First-principles data

1. intermetallic NbRu2Cu (#123): HSE06 cell volume V (4 atoms) 55.38 Å³, volume per atom 13.85 Å³
2. barium silver copper fluoride BaAg2CuF8 (#82): PBEsol cell volume V (24 atoms) 332.6 Å³